DFT results

[SevenNet-0+D3(BJ) (machine-learned potential)] monoclinic C6H14Cl4CoN2 (P2_1/c): unit cell volume (108 atoms) = 1136 Å³
[HSE06 hybrid DFT] rutile germanium(IV) oxide (P4_2/mnm): unit cell volume (6 atoms) = 55.62 Å³